Simulation summary

We ran DFT-r2SCAN on Eu3Ag2In9 in Immm and found that its Eu 5d electron count per atom (filled states) is 1.6, its occupied Eu 5d band center relative to the Fermi level is -2.82 eV, its Eu 4f electron count per atom (filled states) is 6.9, its occupied Eu 4f band center relative to the Fermi level is -0.41 eV, its Ag 4d electron count per atom (filled states) is 9.8 and its occupied Ag 4d band center relative to the Fermi level is -5.23 eV.

When LaNiPtAl₂ in P4/nmm, #129 is calculated with DFT-r2SCAN, the N(E_F) with SOC is 0.68 per eV per atom and the cohesive energy E_c including the spin-orbit interaction is 5.04 eV atom⁻¹.

We ran DFT-r2SCAN on a neutral missing zinc atom (v_Zn) in Hg₂CdZnS₄ in I-42m, #121 (μ_Zn at the Zn-rich limit) and found that its change in total magnetic moment is 0.0 μ_B.

We ran DFT-PBEsol on ZrAl3-type Pd3In in I4/mmm (-0.5% biaxial strain in the (001) plane) (remark: doubtful: the average over energy may be far from the value at the Fermi level itself, and can even change the other way) and found that its DOS within ~0.2 eV of E_F is 0.502 states/eV per atom.

When p-type conduction in palmierite-type strontium phosphate is calculated with r2SCAN + SOC, the Seebeck coefficient at 900 K and a carrier concentration of 1e+18 cm⁻³ is 831 μV/K, the Seebeck coefficient at 900 K and a carrier concentration of 1e+19 cm⁻³ is 633 μV/K, the Seebeck coefficient at 900 K and a carrier concentration of 1e+20 cm⁻³ is 435 μV/K and the Seebeck coefficient at 900 K and a carrier concentration of 1e+21 cm⁻³ is 239 μV/K.

When La₂Ni₃Ge in P-6m2, #187 (+1% biaxial (0001) strain at constant perpendicular cell length) is calculated with DFT-r2SCAN (remark: without LO-TO splitting), the top zone-centre optical mode is 225 cm⁻¹.

We ran DFT-r2SCAN on Sc12Ni6In in Im-3 and found that its In 5p electron count per atom (filled states) is 3.1 and its occupied In 5p band center relative to the Fermi level is -1.77 eV.

We ran DFT-r2SCAN on VNiSb in Pnma, #62 and found that its crystal density is 8.08 g/cm³, its energy relative to the most stable decomposition products is 68 meV per atom, its cohesion energy is 4.15 eV atom⁻¹ and its density of states at the Fermi level is 0.39 per eV per atom.

We ran r2SCAN+U on Sr₂MnSbO₆ in I4/m, #87 (at a temperature of 300 K) and found that its frequency at which the normalised accumulated lattice thermal conductivity for 100 nm crystallites reaches 50% is 91 cm⁻¹ and its frequency at which the normalised accumulated lattice thermal conductivity for 100 nm crystallites reaches 90% is 350 cm⁻¹.

When Ni₂AuCu in Cmmm, #65 is calculated with DFT-r2SCAN (remark: doubtful), the average electron speed at the Fermi level is 3.349 10⁵ m/s.

We ran GW (G0W0@PBE) on rubidium chloride in Fm-3m, #225 (lattice fixed to that of KCl) and found that its computed lowest direct bandgap is 8.227 eV. Experiment gives unstrained RbCl (rocksalt, Fm-3m) a band gap of 8.2 eV (80 K, direct, Γ15(3/2)-Γ1 interband threshold, optical absorption).

We ran r2SCAN+U, at the ground state's structure on barium magnesium orthosilicate in P6₃, #173 and found that its estimated depth of the Ce³⁺ 5d level below the conduction band edge is 0.90 eV.